DFT results

[r²SCAN] BMnSi in No. 11: unit cell volume (6 atoms) = 58.92 Å³
[r²SCAN] CdI4K2 in No. 4: volume of the conventional unit cell = 616.3 Å³, number of atoms in the cell = 14